| compound | space group | method | result |
|---|---|---|---|
| Si8 Ti1 Zr7 | Cm, No. 8 | PET-OMAD-S (machine-learned potential) | unit cell volume 543.2 Å³; number of atoms in the cell 32 |
| Ba1 Ge2 O5 | Cmce, No. 64 | r2SCAN | unit cell volume 786.6 Å³; number of atoms in the cell 64; volume per atom 12.29 Å³ |